Compound, Space group, Case, Theory, Result
Ta5Pt, Cmmm, "(010) surface, 13.5 Å film", DFT-r2SCAN, vacuum work function 4.64 eV
BaSrZn4, Imm2, -, DFT-r2SCAN, electrical resistivity at 300 K 75.0 μΩ cm
MnScF7, P21, -, r²SCAN+U, mean Bader charge on manganese atoms 2.31 e; mean Bader charge on scandium atoms 2.32 e; mean Bader charge on fluorine atoms -0.66 e
monoclinic Cu(IO3)2·2H2O, #14, -, r²SCAN+rVV10 shifted to the HSE06 gap, index of refraction for b-polarized light (589 nm) 1.76; refractive index at 589 nm at 22° to the c axis 1.91; n(589 nm) at 36° from the a axis 1.96